{"compound": "Li₂MnFeO₄", "space_group": "I4̄m2", "method": "r²SCAN+U", "remark": "the magnetic order is undecided", "total magnetic moment [μB per formula unit]": 0.00}
{"compound": "osmium(VII) fluoride", "space_group": "P1̄", "method": "r²SCAN+rVV10", "total magnetic moment [μB per formula unit]": 0.00}
{"compound": "K2PtPb", "space_group": "P63/mmc", "method": "r²SCAN+rVV10", "total magnetic moment [μB per formula unit]": 0.00}
{"compound": "Mn3GaC", "space_group": "Pm-3m", "method": "HISS", "remark": "other calculations of this phase find no net moment", "total magnetic moment [μB per formula unit]": 12.04}
{"compound": "tetragonal lithium metaborate", "method": "r2SCAN", "total magnetic moment [μB per formula unit]": 0.00}
{"compound": "SrCo₃O₆", "space_group": "C2/m", "method": "r²SCAN+U", "total magnetic moment [μB per formula unit]": 0.00}
{"compound": "YNb₃O₆", "space_group": "P1̄", "method": "r2SCAN", "total magnetic moment [μB per formula unit]": 0.00}
{"compound": "KSiF5", "space_group": "P42nm", "method": "PBE", "total magnetic moment [μB per formula unit]": 0.00}
{"compound": "CrFeNi2", "space_group": "P4/mmm", "method": "r2SCAN", "total magnetic moment [μB per formula unit]": 0.10}
{"compound": "Pt₆Ga₂Al₇", "space_group": "R3̄", "method": "LDA", "total magnetic moment [μB per formula unit]": 0.00}
{"compound": "SrScRhS4", "space_group": "P-1", "method": "r2SCAN", "total magnetic moment [μB per formula unit]": 0.00}
{"compound": "TiTa₂AgZnSn₂Ge", "space_group": "Pm", "method": "r2SCAN", "remark": "the magnetic order is undecided", "total magnetic moment [μB per formula unit]": 0.00}
{"compound": "Pt₂Ni", "space_group": "I4/mmm", "method": "r²SCAN+SOC", "total magnetic moment [μB per formula unit]": 1.62}
{"compound": "Nb2GeH2", "space_group": "I4/mmm", "method": "PBE", "total magnetic moment [μB per formula unit]": 0.00}
{"compound": "SrFePtO₆", "space_group": "P312", "method": "r2SCAN", "total magnetic moment [μB per formula unit]": 0.00}
{"compound": "Tl₃CoF₆", "space_group": "R3̄m", "method": "r²SCAN+U", "total magnetic moment [μB per formula unit]": 0.00}
{"compound": "Pt₂₇Cu₅", "space_group": "I4/mmm", "method": "r2SCAN", "total magnetic moment [μB per formula unit]": 0.00}
{"compound": "MgRh6P4", "space_group": "P-6m2", "method": "r2SCAN", "total magnetic moment [μB per formula unit]": 0.00}
{"compound": "V₅O₆", "space_group": "P1̄", "method": "r2SCAN", "total magnetic moment [μB per formula unit]": 0.00}
{"compound": "AlV₄Se₈", "space_group": "F4̄3m", "method": "r2SCAN", "total magnetic moment [μB per formula unit]": 7.00}
{"compound": "Cs₄KMnS₄", "space_group": "C2/c", "method": "PBE", "total magnetic moment [μB per formula unit]": 0.00}
{"compound": "lithium selenoindate", "space_group": "R3̄m", "method": "r²SCAN+rVV10", "total magnetic moment [μB per formula unit]": 0.00}
{"compound": "CuNiHfO4", "space_group": "Pc", "method": "r²SCAN+U", "total magnetic moment [μB per formula unit]": 0.00}
{"compound": "NdPd4As2", "space_group": "P42/mnm", "method": "r2SCAN", "remark": "4f moments left out", "total magnetic moment [μB per formula unit]": 0.00}
{"compound": "GeAs₂S₅", "space_group": "P2₁", "method": "r²SCAN+D4", "total magnetic moment [μB per formula unit]": 0.00}
{"compound": "Ba₂InCrN₄", "space_group": "P1̄", "method": "r2SCAN", "total magnetic moment [μB per formula unit]": 0.00}
{"compound": "LaMg₂P₂", "space_group": "P3̄m1", "method": "r2SCAN", "total magnetic moment [μB per formula unit]": 0.00}
{"compound": "VPt2Al", "space_group": "Fm-3m", "method": "r²SCAN+rVV10", "remark": "another spin order may be lower", "total magnetic moment [μB per formula unit]": 2.37}
{"compound": "La3Fe2O7", "space_group": "I4/mmm", "method": "PBEsol", "remark": "another spin order may be lower", "total magnetic moment [μB per formula unit]": 5.10}
{"compound": "NaCaNi₂H₆", "space_group": "Fm3̄m", "method": "r2SCAN", "total magnetic moment [μB per formula unit]": 0.00}
{"compound": "W₂MnRu₃", "space_group": "P4/mmm", "method": "r2SCAN", "remark": "not the ground state; doubtful", "total magnetic moment [μB per formula unit]": 2.19}
{"compound": "MgNbCo₂", "space_group": "Fm3̄m", "method": "HSE06", "remark": "other calculations of this phase find no net moment", "total magnetic moment [μB per formula unit]": 2.44}